Sr in No. 229 / DFT-PBEsol / conventional cell volume: 101.8 Å³ / number of atoms in the cell: 2